First-principles data

Co2PtNiSi2 in #115 / OFR2 / volume of the conventional unit cell (Z = 1) 76.39 Å³
MoSi2C3 in #119 / MS-B86bl / volume of the conventional unit cell 136.2 Å³ / number of atoms in the cell 12
Ti8C7N in #225 / r2SCAN / volume of the conventional unit cell (64 atoms) 642.6 Å³ / volume per atom 10.04 Å³
orthorhombic ZnSb / PBE+D3 / volume of the conventional unit cell (Z = 8) 382.6 Å³
Fe3Pt2PdNi6 in #25 / HSE06 / volume of the conventional unit cell (12 atoms) 152.2 Å³ / volume per atom 12.69 Å³
C54 TiSi2 in #70 / r2SCAN / volume of the conventional unit cell (24 atoms) 335.0 Å³
AlInN2 in P-4m2 / PET-OMAD-S (machine-learned potential) / volume of the conventional unit cell 51.19 Å³ / number of formula units Z 1 / volume per atom 12.80 Å³
TiGeSi in #43 / r2SCAN / volume of the conventional unit cell (24 atoms) 357.6 Å³ / volume per atom 14.90 Å³
TiNi in #129 / PBEsol / volume of the conventional unit cell (Z = 2) 52.59 Å³ / volume per atom 13.15 Å³
MnRhZrO5 in #14 / r2SCAN+U / volume of the conventional unit cell 697.0 Å³ / number of formula units Z 8 / volume per atom 10.89 Å³
TiW2N5 in #63 / r2SCAN / volume of the conventional unit cell 380.2 Å³ / number of atoms in the cell 32
Hf4RuRh in #123 / r2SCAN (remark: doubtful) / volume of the conventional unit cell (Z = 1) 110.3 Å³
LaYAl2O6 in #44 / PBEsol / volume of the conventional unit cell (Z = 2) 210.8 Å³
InGa5BAs7 in R3m / GFN1-xTB (tight binding) / volume of the conventional unit cell (hexagonal axes, Z = 3) 947.2 Å³
ZnIn2SnO6 in #73 / r2SCAN / volume of the conventional unit cell 990.4 Å³ / number of atoms in the cell 80
Cd2HgZnS4 in #8 / MACE-MPA-0 (machine-learned potential) / volume of the conventional unit cell (16 atoms) 397.0 Å³
Cd4SSe3 in P-43m / PBEsol+U / volume of the conventional unit cell (8 atoms) 218.7 Å³ / volume per atom 27.34 Å³
SrZn2O3 in #71 / r2SCAN / volume of the conventional unit cell (Z = 2) 147.7 Å³
Rb2O2 in Immm / r2SCAN+rVV10 / volume of the conventional unit cell (8 atoms) 172.2 Å³ / volume per atom 21.52 Å³
K3Cu2O4 in Cmcm / r2SCAN / volume of the conventional unit cell (Z = 4) 591.8 Å³
YAg2BiS4 in #10 / r2SCAN / volume of the conventional unit cell (Z = 1) 175.0 Å³
Nb2PdSe6 in #36 / rev-vdW-DF2 / volume of the conventional unit cell 810.0 Å³ / number of atoms in the cell 36
Co2BPSe6 in #31 / r2SCAN+rVV10 / volume of the conventional unit cell (Z = 2) 359.8 Å³
Mg2Cd3Se3Te2 in #160 / PET-OMat-S (machine-learned potential) / volume of the conventional unit cell (hexagonal axes) 940.1 Å³ / number of atoms in the cell 30 / volume per atom 31.34 Å³
Ca2Rh in #140 / optB88-vdW / volume of the conventional unit cell (12 atoms) 303.7 Å³
SnSi11 in #1 / RPBE / volume of the conventional unit cell (12 atoms) 262.8 Å³ / volume per atom 21.90 Å³
Sc2V2O7 in #12 / r2SCAN+U+rVV10 / volume of the conventional unit cell (Z = 4) 556.6 Å³
CuBiTiS4 in #74 / HSE06 / volume of the conventional unit cell 588.8 Å³ / number of atoms in the cell 28
CaCu3 in R-3m / PBEsol / volume of the conventional unit cell (hexagonal axes) 211.4 Å³ / number of atoms in the cell 12 / volume per atom 17.61 Å³
CdZnTe2 in #160 / PBEsol / volume of the conventional unit cell (hexagonal axes) 369.0 Å³ / number of atoms in the cell 12 / volume per atom 30.75 Å³
Cu3Bi in #59 / PET-OMat-S (machine-learned potential) / volume of the conventional unit cell 130.9 Å³ / number of formula units Z 2 / volume per atom 16.36 Å³
(NO2)8(ClF6)(PF6)7 in #65 / HSE06+D3 / volume of the conventional unit cell (Z = 2) 2011 Å³ / volume per atom 12.57 Å³